## Al(111) deposited on LiF(001)
r²SCAN+rVV10 with HSE06 band edges results
n-SBH: 5.05 eV

## ordered Mg0.5Cd0.5S in Cm, electrons in the conduction band
r²SCAN + SOC results
thermoelectric power at 600 K and a carrier density of 1e+18 cm⁻³: -402 uV/K
thermoelectric power at 600 K and a carrier density of 1e+19 cm⁻³: -212 uV/K
thermoelectric power at 600 K and a carrier density of 1e+20 cm⁻³: -71 uV/K

## Hf2CGe in R3m
DFT-PBEsol results
remark: without LO-TO splitting
highest phonon wavenumber at q = 0 (without LO–TO splitting): 604 cm⁻¹

## Pd2ScTe3 in P-3m1
MACE-MPA-0 (machine-learned potential) results
remark: doubtful: the cell is unstable against strain in DFT
C11: -206.0 GPa
C12: 304.6 GPa
C13: 40.93 GPa
C33: 49.23 GPa
C44: -73.28 GPa